First-principles data

We ran r²SCAN on Ca₂Rh₃Mg [R3̄m] and found that its lowest q = 0 optical phonon frequency ν_opt (minus sign if imaginary) is 58.25 cm⁻¹.